DFT results

compound & space group & functional & remark & total spin moment [μB per formula unit] \\
\hline
Sc3InO6 & Ia-3 & r2SCAN meta-GGA & - & 0.00 \\
monoclinic Mo$_{4}$WCoNbTa$_{2}$ & Cm & GGA-PBEsol & another spin order may be lower & 1.49 \\
orthorhombic AlGaCuSbTe$_{2}$ & Imm2 & r2SCAN meta-GGA & - & 0.00 \\
Y2Co2In & P4/mbm & r2SCAN meta-GGA & - & 1.98 \\
tetragonal AlNi$_{2}$Mn$_{3}$ & P4/mmm & r2SCAN meta-GGA & - & 4.9 \\
orthorhombic Np$_{2}$CaB$_{6}$ & Cmmm & r2SCAN meta-GGA & - & 6.94 \\
PrPd4Sb2 & P42/mnm & r2SCAN meta-GGA & 4f moments left out & 0.00 \\
cubic MoTaRa$_{2}$O$_{6}$ & Fm$\bar{3}$m & r2SCAN+U & - & 0.00 \\
monoclinic Au$_{5}$V & P2/m & HSE06 hybrid DFT & another spin order may be lower & 2.89 \\
tetragonal Pd$_{3}$IrFeMn$_{3}$ & P4mm & r2SCAN meta-GGA & the magnetic order is undecided & 8.14 \\
orthorhombic iron difluoride (FeF$_{2}$) & Pbca & r2SCAN meta-GGA & - & 0.00 \\
monoclinic Ru$_{5}$H & C2/m & r2SCAN meta-GGA & - & 0.00 \\
tetragonal FeIrCaGe$_{2}$ & I$\bar{4}$m2 & MS-B86bl & other calculations of this phase find no net moment & 1.47 \\
cubic Cu$_{2}$LiGe & Fm$\bar{3}$m & GGA-PBE & - & 0.00 \\
tetragonal Os$_{7}$U$_{4}$Si$_{6}$ & I4/mmm & r2SCAN meta-GGA & the magnetic order is undecided & 7.96 \\
monoclinic Rh$_{2}$MnO$_{4}$ & P2/m & r2SCAN+U & - & 0.00 \\
trigonal Pt$_{6}$YLaRb & P$\bar{3}$m1 & r2SCAN meta-GGA & - & 0.00 \\
tetragonal Sn$_{4}$S$_{5}$ & I4/m & r2SCAN meta-GGA & - & 0.00 \\
Fe2Rh3Pd & P4/mmm & r2SCAN meta-GGA & - & 10.3 \\
MnFeSiO5 & Pnnm & r2SCAN+U & - & 0.00 \\
tetragonal CdLu$_{2}$S$_{4}$ & I$\bar{4}$2d & r2SCAN meta-GGA & - & 0.00 \\
orthorhombic moly disilicide (MoSi$_{2}$) & C222 & GGA-PBE & - & 0.00 \\
trigonal Al$_{3}$CdSb$_{5}$ & P3m1 & r2SCAN+rVV10 & - & 0.00 \\
vacancy-ordered double perovskite potassium hexabromoselenate(IV) & - & GGA-PBE & - & 0.00 \\